First-principles data

With r²SCAN, we obtain for a-Al₀.₅Sm₀.₅O₁.₀₉N₀.₂₇ on top of Si (remark: a learned potential made the glass; this method failed its lab check) a gate insulator density ρ_ins of 5.461 g/cm^3 and a high-frequency dielectric constant of the insulator of 3.770. With r²SCAN, we obtain for a-P₀.₈Dy₀.₂O₁.₆₇N₀.₄₂ on top of GaN (remark: a learned potential made the glass) a gate insulator density ρ_ins of 3.136 g/cm^3 and a high-frequency dielectric constant of the insulator of 2.495. With r²SCAN, we obtain for a-SiO₂ on top of 4H-SiC (remark: a learned potential made the glass) a gate insulator density ρ_ins of 2.31 g/cm^3 and a high-frequency dielectric constant of the insulator of 2.18. With r²SCAN, we obtain for a-Si₀.₆Be₀.₄O₀.₉₇N₀.₄₂ on top of 4H-SiC (remark: a learned potential made the glass) a gate insulator density ρ_ins of 2.422 g/cm^3 and a high-frequency dielectric constant of the insulator of 2.725. With r²SCAN, we obtain for a-La₀.₈Al₀.₂O₁.₅ on top of 4H-SiC (remark: a learned potential made the glass) a gate insulator density ρ_ins of 5.61 g/cm^3 and a high-frequency dielectric constant of the insulator of 3.91. Calculations on a-Ti₀.₇Nb₀.₃O₂.₁₅ on top of 4H-SiC with r²SCAN (remark: a learned potential made the glass) yield a gate insulator density ρ_ins of 3.27 g/cm^3 and a high-frequency dielectric constant of the insulator of 4.10.